Calculated properties

Ni$_2$Al (Fm-3m, no. 225) was studied in PBEsol, where its unit cell volume equals 157.0 Å³ and its number of formula units Z equals 4.

NbVO$_5$ (Ama2, no. 40) was studied in r²SCAN, where its unit cell volume equals 567.7 Å³ and its number of formula units Z equals 4.

Within EAM (force field), CoPd (P-3m1, no. 164) is found to have a unit cell volume (6 atoms) of 79.03 Å³.

orthorhombic beryllium silicon nitride was studied in r²SCAN, where its unit cell volume equals 133.6 Å³ and its number of formula units Z equals 4.